Computed values

formula; symmetry; system; method; tensile surface stress averaged over directions [N/m]
LaPd2Ga2; P4/nmm; (112) surface, ending in PdGa over La2Pd2Ga2; r²SCAN; 0.7
La6Ir2TeSe3; C2/m; (001) surface, ending in half a plane of Te over La; r2SCAN+rVV10; 0.5